We ran Boltzmann equation in the hybrid HSE06, with Ru's mass set to 31 on β-RuP₄ (temperature: 300, mass of: Ru, mass: 31.0) and found that its relative coherence contribution to the lattice thermal conductivity at 300 K (BTE, HSE06, mass of one element modified) is 0.35 %, its four-phonon scattering fraction for heat-carrying phonons at 300 K (BTE, HSE06, one element's mass changed) is 1.5 %, its κ_L-weighted median phonon MFP at 300 K (HSE06 BTE, one element's atomic mass modified) is 177.4 nm, its a-axis lattice thermal conductivity at 300 K (BTE, HSE06, atomic mass of one element modified) is 45.79 W/m-K, its lattice thermal conductivity along the b axis at 300 K from the Boltzmann transport equation in HSE06 with the atomic mass of one element changed is 47.54 W/m-K and its c-axis lattice thermal conductivity κ_l at T = 300 K from Boltzmann transport with the HSE06 hybrid functional and a modified mass for one element is 45.58 W/m-K.